DFT results

Compound; Symmetry; System; Functional; Result
Hg2SiSeS3; P1; -; MGGAC; theoretical minimum direct energy gap 2.178 eV
monoclinic Li₂Tl₂STe₃; C2; +1% biaxial strain in the (001) plane; HSE06; "theoretical minimum direct energy gap 1.332 eV; E_strain 0.835 meV per atom; direction-averaged in-plane stress σip (positive for tension) 0.430 GPa"